First-principles data

ZnScRhO4 in Imma was studied in r2SCAN meta-GGA, where its isochoric heat capacity (50 K) equals 15.4 J/(mol K), its isochoric heat capacity (100 K) equals 47.6 J/(mol K), its isochoric heat capacity (200 K) equals 101.5 J/(mol K), its isochoric heat capacity (298 K) equals 131.6 J/(mol K), its isochoric heat capacity (600 K) equals 161.7 J/(mol K) and its isochoric heat capacity (1000 K) equals 170.1 J/(mol K).
Within r2SCAN meta-GGA, Fe2NTa4 in Fd-3m, cubic is found to have an isochoric heat capacity (50 K) of 37.1 J/(mol K), an isochoric heat capacity (100 K) of 93.8 J/(mol K), an isochoric heat capacity (200 K) of 138.6 J/(mol K), an isochoric heat capacity (298 K) of 154.7 J/(mol K), an isochoric heat capacity (600 K) of 168.7 J/(mol K) and an isochoric heat capacity (1000 K) of 172.2 J/(mol K).
O6RhSrTe in P312, trigonal was studied in r2SCAN meta-GGA, where its isochoric heat capacity (50 K) equals 27.9 J/(mol K), its isochoric heat capacity (100 K) equals 69.3 J/(mol K), its isochoric heat capacity (200 K) equals 130.5 J/(mol K), its isochoric heat capacity (298 K) equals 167.4 J/(mol K), its isochoric heat capacity (600 K) equals 206.1 J/(mol K) and its isochoric heat capacity (1000 K) equals 217.8 J/(mol K).
Al2O12Se3 in R-3, rhombohedral was studied in r2SCAN meta-GGA, where its isochoric heat capacity (50 K) equals 39 J/(mol K), its isochoric heat capacity (100 K) equals 112 J/(mol K), its isochoric heat capacity (200 K) equals 224 J/(mol K), its isochoric heat capacity (298 K) equals 289 J/(mol K), its isochoric heat capacity (600 K) equals 374 J/(mol K) and its isochoric heat capacity (1000 K) equals 405 J/(mol K).
SrMgP2O7 in P21/c was studied in r2SCAN meta-GGA, where its isochoric heat capacity (50 K) equals 29 J/(mol K), its isochoric heat capacity (100 K) equals 75 J/(mol K), its isochoric heat capacity (200 K) equals 140 J/(mol K), its isochoric heat capacity (298 K) equals 179 J/(mol K), its isochoric heat capacity (600 K) equals 236 J/(mol K) and its isochoric heat capacity (1000 K) equals 258 J/(mol K).
In the lab, NaS2 (I-42d) shows a heat capacity of 152.2 J/(mol K) for Na2S4 (298.15 K). Within r2SCAN meta-GGA, NaS2 in I-42d, tetragonal is found to have an isochoric heat capacity (50 K) of 0.96 k_B per atom, an isochoric heat capacity (100 K) of 1.83 k_B per atom, an isochoric heat capacity (200 K) of 2.50 k_B per atom, an isochoric heat capacity (298 K) of 2.74 k_B per atom, an isochoric heat capacity (600 K) of 2.92 k_B per atom and an isochoric heat capacity (1000 K) of 2.97 k_B per atom.
Within r²SCAN+rVV10, AgSeSrTe2Y in Cmcm, orthorhombic is found to have an isochoric heat capacity (50 K) of 75.6 J/(mol K), an isochoric heat capacity (100 K) of 121.8 J/(mol K), an isochoric heat capacity (200 K) of 141.6 J/(mol K), an isochoric heat capacity (298 K) of 145.8 J/(mol K), an isochoric heat capacity (600 K) of 148.8 J/(mol K) and an isochoric heat capacity (1000 K) of 149.4 J/(mol K).
CaNi4B in P6/mmm was studied in r2SCAN meta-GGA, where its isochoric heat capacity (50 K) equals 25.8 J/(mol K), its isochoric heat capacity (100 K) equals 72.6 J/(mol K), its isochoric heat capacity (200 K) equals 114.6 J/(mol K), its isochoric heat capacity (298 K) equals 130.2 J/(mol K), its isochoric heat capacity (600 K) equals 144.0 J/(mol K) and its isochoric heat capacity (1000 K) equals 147.6 J/(mol K).
CuGeLa3S7 in P6_3, hexagonal was studied in r2SCAN meta-GGA, where its isochoric heat capacity (50 K) equals 78 J/(mol K), its isochoric heat capacity (100 K) equals 169 J/(mol K), its isochoric heat capacity (200 K) equals 250 J/(mol K), its isochoric heat capacity (298 K) equals 274 J/(mol K), its isochoric heat capacity (600 K) equals 293 J/(mol K) and its isochoric heat capacity (1000 K) equals 296 J/(mol K).
Within r²SCAN+U, MgNiF6 in R-3 is found to have an isochoric heat capacity (50 K) of 20.8 J/(mol K), an isochoric heat capacity (100 K) of 61.6 J/(mol K), an isochoric heat capacity (200 K) of 123.2 J/(mol K), an isochoric heat capacity (298 K) of 154.4 J/(mol K), an isochoric heat capacity (600 K) of 185.6 J/(mol K) and an isochoric heat capacity (1000 K) of 194.4 J/(mol K).
BaCuS3 in P2_1, monoclinic was studied in r²SCAN+rVV10, where its isochoric heat capacity (50 K) equals 40.0 J/(mol K), its isochoric heat capacity (100 K) equals 76.5 J/(mol K), its isochoric heat capacity (200 K) equals 105.5 J/(mol K), its isochoric heat capacity (298 K) equals 115.0 J/(mol K), its isochoric heat capacity (600 K) equals 122.0 J/(mol K) and its isochoric heat capacity (1000 K) equals 124.0 J/(mol K).
Within r2SCAN meta-GGA, Ag6AsS6Sb in R3, rhombohedral is found to have an isochoric heat capacity (50 K) of 161 J/(mol K), an isochoric heat capacity (100 K) of 235 J/(mol K), an isochoric heat capacity (200 K) of 305 J/(mol K), an isochoric heat capacity (298 K) of 328 J/(mol K), an isochoric heat capacity (600 K) of 343 J/(mol K) and an isochoric heat capacity (1000 K) of 347 J/(mol K).
CoLaO6Se in P312, trigonal was studied in r²SCAN+U, where its isochoric heat capacity (50 K) equals 22.5 J/(mol K), its isochoric heat capacity (100 K) equals 55.8 J/(mol K), its isochoric heat capacity (200 K) equals 118.8 J/(mol K), its isochoric heat capacity (298 K) equals 159.3 J/(mol K), its isochoric heat capacity (600 K) equals 204.3 J/(mol K) and its isochoric heat capacity (1000 K) equals 216.9 J/(mol K).
corundum-type Mg4Ta2O9 in P-3c1 was studied in r2SCAN meta-GGA, where its isochoric heat capacity (50 K) equals 26 J/(mol K), its isochoric heat capacity (100 K) equals 88 J/(mol K), its isochoric heat capacity (200 K) equals 210 J/(mol K), its isochoric heat capacity (298 K) equals 276 J/(mol K), its isochoric heat capacity (600 K) equals 344 J/(mol K) and its isochoric heat capacity (1000 K) equals 363 J/(mol K).
Within r2SCAN meta-GGA, BiLa6O12 in R-3, rhombohedral is found to have an isochoric heat capacity (50 K) of 87 J/(mol K), an isochoric heat capacity (100 K) of 213 J/(mol K), an isochoric heat capacity (200 K) of 355 J/(mol K), an isochoric heat capacity (298 K) of 410 J/(mol K), an isochoric heat capacity (600 K) of 456 J/(mol K) and an isochoric heat capacity (1000 K) of 467 J/(mol K).
Ag2CoCr2S6 in C2/m, monoclinic was studied in r2SCAN meta-GGA, where its isochoric heat capacity (50 K) equals 58 J/(mol K), its isochoric heat capacity (100 K) equals 128 J/(mol K), its isochoric heat capacity (200 K) equals 213 J/(mol K), its isochoric heat capacity (298 K) equals 243 J/(mol K), its isochoric heat capacity (600 K) equals 266 J/(mol K) and its isochoric heat capacity (1000 K) equals 272 J/(mol K).
K3VBr6 in R-3c was studied in r²SCAN+U+rVV10, where its isochoric heat capacity (50 K) equals 126 J/(mol K), its isochoric heat capacity (100 K) equals 198 J/(mol K), its isochoric heat capacity (200 K) equals 234 J/(mol K), its isochoric heat capacity (298 K) equals 242 J/(mol K), its isochoric heat capacity (600 K) equals 248 J/(mol K) and its isochoric heat capacity (1000 K) equals 249 J/(mol K).
SSe2 in C2, monoclinic was studied in r²SCAN+rVV10, where its isochoric heat capacity (50 K) equals 29.1 J/(mol K), its isochoric heat capacity (100 K) equals 48.6 J/(mol K), its isochoric heat capacity (200 K) equals 64.8 J/(mol K), its isochoric heat capacity (298 K) equals 69.9 J/(mol K), its isochoric heat capacity (600 K) equals 73.5 J/(mol K) and its isochoric heat capacity (1000 K) equals 74.4 J/(mol K).
F4K2Pd in C2/m, monoclinic was studied in r2SCAN meta-GGA, where its isochoric heat capacity (50 K) equals 45.5 J/(mol K), its isochoric heat capacity (100 K) equals 95.2 J/(mol K), its isochoric heat capacity (200 K) equals 137.9 J/(mol K), its isochoric heat capacity (298 K) equals 154.7 J/(mol K), its isochoric heat capacity (600 K) equals 168.7 J/(mol K) and its isochoric heat capacity (1000 K) equals 172.2 J/(mol K).
F6Ge2Mn in P2_1/c, monoclinic was studied in r²SCAN+U, where its isochoric heat capacity (50 K) equals 61.2 J/(mol K), its isochoric heat capacity (100 K) equals 113.4 J/(mol K), its isochoric heat capacity (200 K) equals 171.9 J/(mol K), its isochoric heat capacity (298 K) equals 195.3 J/(mol K), its isochoric heat capacity (600 K) equals 216.0 J/(mol K) and its isochoric heat capacity (1000 K) equals 221.4 J/(mol K).
CrGeO6Sb in P4_2nm, tetragonal was studied in r²SCAN+U, where its isochoric heat capacity (50 K) equals 9.9 J/(mol K), its isochoric heat capacity (100 K) equals 45.9 J/(mol K), its isochoric heat capacity (200 K) equals 114.3 J/(mol K), its isochoric heat capacity (298 K) equals 155.7 J/(mol K), its isochoric heat capacity (600 K) equals 202.5 J/(mol K) and its isochoric heat capacity (1000 K) equals 216.0 J/(mol K).
Within r2SCAN meta-GGA, AsPt5Zn in P4/mmm, tetragonal is found to have an isochoric heat capacity (50 K) of 75.6 J/(mol K), an isochoric heat capacity (100 K) of 132.3 J/(mol K), an isochoric heat capacity (200 K) of 161.7 J/(mol K), an isochoric heat capacity (298 K) of 168.7 J/(mol K), an isochoric heat capacity (600 K) of 172.9 J/(mol K) and an isochoric heat capacity (1000 K) of 174.3 J/(mol K).
Within r2SCAN meta-GGA, Dy4CrGa12 in Im-3m is found to have an isochoric heat capacity (50 K) of 162 J/(mol K), an isochoric heat capacity (100 K) of 313 J/(mol K), an isochoric heat capacity (200 K) of 391 J/(mol K), an isochoric heat capacity (298 K) of 408 J/(mol K), an isochoric heat capacity (600 K) of 420 J/(mol K) and an isochoric heat capacity (1000 K) of 423 J/(mol K).
Within r2SCAN meta-GGA, M'-type GdO4Ta is found to have an isochoric heat capacity (50 K) of 19.8 J/(mol K), an isochoric heat capacity (100 K) of 50.4 J/(mol K), an isochoric heat capacity (200 K) of 91.8 J/(mol K), an isochoric heat capacity (298 K) of 114.6 J/(mol K), an isochoric heat capacity (600 K) of 138.6 J/(mol K) and an isochoric heat capacity (1000 K) of 145.2 J/(mol K).